## PbC (R-3m, no. 166)
AM05 results
cell volume (hexagonal axes): 257.3 Å³
number of formula units Z: 6
volume per atom: 21.44 Å³

## Sr2BiTaO6 (Pmm2)
revPBE results
cell volume: 180.8 Å³
number of formula units Z: 1
volume per atom: 18.08 Å³

## ZnHgTe$_{2}$ (P-4m2, no. 115)
SevenNet-l3i5 (machine-learned potential) results
cell volume: 132.1 Å³
number of formula units Z: 1

## GeSi3O8 (Immm)
PBE results
cell volume: 204.2 Å³
number of formula units Z: 2

## Au$_{8}$Al (I4/mmm, no. 139)
EAM (force field) results
cell volume: 306.0 Å³
number of atoms in the cell: 18

## Ag5PdSn2 (Pmm2)
vdW-DF results
cell volume: 163.2 Å³
number of atoms in the cell: 8

## Cs$_{2}$K$_{3}$AuO$_{2}$Te (P-4m2, no. 115)
SevenNet-0 (machine-learned potential) results
cell volume (9 atoms): 314.4 Å³

## MnHI (P63/mmc)
SevenNet-0 (machine-learned potential) results
cell volume: 154.2 Å³
number of atoms in the cell: 6

## GePBr$_{7}$ (R3m, no. 160)
r²SCAN+rVV10 results
cell volume (hexagonal axes, 27 atoms): 1001 Å³
volume per atom: 37.07 Å³

## Ti$_{2}$NbAl$_{5}$ (Pmmm, no. 47)
r²SCAN+rVV10 results
cell volume: 127.1 Å³
number of atoms in the cell: 8

## rock-salt LaS (Fm-3m, no. 225)
SevenNet-l3i5 (machine-learned potential) results
cell volume: 203.2 Å³
number of formula units Z: 4

## PtSSe (P-3m1, no. 164)
optB88-vdW results
cell volume: 122.9 Å³
number of atoms in the cell: 6

## Ti9Al3CN2 (P-3m1)
HSE06 results
cell volume (15 atoms): 208.1 Å³

## CuSiO (Cmcm, no. 63)
r2SCAN results
cell volume: 338.6 Å³
number of atoms in the cell: 24

## MgGaF$_{5}$ (P-1, no. 2)
AM05 results
cell volume: 87.03 Å³
number of atoms in the cell: 7

## FeB-type TiSi
PET-MAD-S 1.6 (machine-learned potential) results
cell volume: 118.6 Å³
number of atoms in the cell: 8
volume per atom: 14.82 Å³